DFT results

Q: What does r²SCAN+rVV10 give for ordered Sr$_{0.25}$Ca$_{0.75}$Se in P4/mmm?
A: The average phonon frequency of the Sr atoms is 133 cm^-1, the average phonon frequency of the Ca atoms is 168 cm^-1 and the average phonon frequency of the Se atoms is 128 cm^-1.

Task: estimate the r2SCAN result for BaRuTeO6 in P312.
Answer: average phonon frequency of the Ba atoms 90 cm^-1, average phonon frequency of the Ru atoms 255 cm^-1, average phonon frequency of the Te atoms 238 cm^-1 and average phonon frequency of the O atoms 437 cm^-1